| compound | symmetry | case | method | calculated E_g (direct) [eV] |
|---|---|---|---|---|
| monoclinic CdMg3S2Te2 | Pm, #6 | +1.5% biaxial strain in the (001) plane | rVV10 | 0.843 |
| trigonal CsInW2O8 | P-3m1, #164 | - | Hartree-Fock | 14.24 |
| tetragonal YSc2InN4 | I4/mmm, #139 | +1% uniaxial strain along [110] | GW (G0W0 from PBEsol) | 1.657 |
| rhombohedral CsKGaInCl6 | R3, #146 | - | HSE06 | 3.022 |